Simulation summary

At the HSE06 + SOC level, p-type transport in monoclinic BiGaCl4 [C2/c] shows a thermoelectric power (TEP) at 600 K with doping of 1e+18 per cubic centimetre of 742 μV K⁻¹, a thermoelectric power (TEP) at 600 K with doping of 1e+19 per cubic centimetre of 543 μV K⁻¹, a thermoelectric power (TEP) at 600 K with doping of 1e+20 per cubic centimetre of 346 μV K⁻¹ and a thermoelectric power (TEP) at 600 K with doping of 1e+21 per cubic centimetre of 156 μV K⁻¹.